1. SiS (Cmc21, No. 36): r2SCAN+D4 density 2.24 g/cm³, energy above competing phases 76 meV/atom [lab value: SiS (phase not stated): density 1.853 g/cm³ (288 K)]
2. Ta9Ir8AuGa2Si7 (I-4m2, No. 119): r²SCAN density 12.99 g/cm³, energy above competing phases 50 meV/atom, cohesive energy 7.04 eV/atom
3. La9In3N2 (P-3m1): r²SCAN density 6.64 g/cm³
4. Be9Sb2SiTe8 (P-4m2): r2SCAN+rVV10 density 5.00 g/cm³, energy above competing phases 12 meV/atom, cohesive energy 3.63 eV/atom
5. Zr36Al17SiC18 (P-6m2, No. 187): r²SCAN density 5.31 g/cm³, cohesive energy 6.41 eV/atom, states at Fermi level 0.30 per eV per atom
6. MoNi3 (Pmmm, No. 47): r²SCAN density 9.682 g/cm³, mean distance to the nearest neighbour 2.465 Å, lattice constant a 2.578 Å, lattice constant b 3.610 Å, lattice constant c 5.013 Å, shortest distance from Mo to another atom 2.506 Å
7. melt-quenched amorphous Si0.64Al0.36O1.61N0.14: r2SCAN+rVV10 (remark: a learned potential made the glass) density 2.588 g/cm³, Young's modulus 98.036 GPa, mean coordination of the cations 4.120, mean bond length 1.699 Å, formation energy -2.845 eV/atom
8. TaMnSi2 (Pbam, No. 55): r²SCAN density 9.09 g/cm³, energy above competing phases 16 meV/atom, cohesive energy 5.59 eV/atom, states at Fermi level 0.39 per eV per atom
9. melt-quenched amorphous W50B40N10: r²SCAN (remark: a learned potential made the glass) density 14.22 g/cm³, formation energy 0.0335 eV/atom
10. K4LiMg2GaAs4 (I-42m, No. 121): r2SCAN+rVV10 density 3.16 g/cm³, energy above competing phases 9 meV/atom, cohesive energy 2.80 eV/atom
11. antiperovskite Sr3PbO (Pm-3m, No. 221): r²SCAN density 5.85 g/cm³, energy above competing phases -46 meV/atom, cohesive energy 3.88 eV/atom
12. melt-quenched amorphous (Ta2O5)0.316(WO3)0.342(GeO2)0.224(TiO2)0.118: r2SCAN+rVV10 (remark: a learned potential made the glass; the cells have voids) density 6.01 g/cm³
13. Mg8HgBe7Te16 (I-4, No. 82): HSEsol density 4.69 g/cm³, energy above competing phases 40 meV/atom
14. AlZr3Si2Te3 (Pmmn, No. 59): r2SCAN+rVV10 density 6.38 g/cm³, energy above competing phases 57 meV/atom, cohesive energy 5.16 eV/atom, states at Fermi level 0.38 per eV per atom
15. NaPbBrF2 (P4mm): r²SCAN density 5.12 g/cm³
16. MgNiO3 (R3c, No. 161): r2SCAN+U density 4.77 g/cm³, energy above competing phases 178 meV/atom
17. RbCuO (I4/mmm, No. 139): r2SCAN+U density 4.20 g/cm³
18. CoThCl6 (C2/c, No. 15): r2SCAN+U+rVV10 density 4.21 g/cm³, energy above competing phases 10 meV/atom
19. CsK4GeO3(NH)(NH2) (P1, No. 1): r²SCAN density 3.16 g/cm³, energy above competing phases 48 meV/atom, cohesive energy 3.39 eV/atom
20. Sc2SnTe3Se (R3m): r²SCAN density 5.25 g/cm³, energy above competing phases 94 meV/atom, cohesive energy 4.09 eV/atom
21. Na2Sr2ZnHgBi2 (P-4m2), 1 + 1 superlattice: HSE density 6.140 g/cm³, mean distance to the nearest neighbour 3.410 Å, lattice constant a 5.565 Å, lattice constant c 7.905 Å, mean distance from Hg to its 8 nearest neighbours 3.418 Å, mean distance from Zn to its 8 nearest neighbours 3.407 Å
22. Sc4NiAu3 (P4/mmm, No. 123): r²SCAN density 9.34 g/cm³, energy above competing phases 17 meV/atom, cohesive energy 4.63 eV/atom, states at Fermi level 0.63 per eV per atom
23. Sr2Y3Te6 (C2/m, No. 12): r2SCAN+rVV10 density 5.36 g/cm³, energy above competing phases 43 meV/atom, cohesive energy 4.67 eV/atom, states at Fermi level 0.29 per eV per atom
24. defect chalcopyrite HgAl2Se4 (I-4): r2SCAN+rVV10 density 5.30 g/cm³, energy above competing phases -30 meV/atom, cohesive energy 3.53 eV/atom [lab value: HgAl2Se4 (spinel, Fd-3m): density 6.06 g/cm³ (metastable high-pressure phase, X-ray density)]